Simulation summary

rhombohedral CoO2Pt in R-3m was studied in r²SCAN+rVV10, where its total spin moment per formula unit equals 0.00 μB.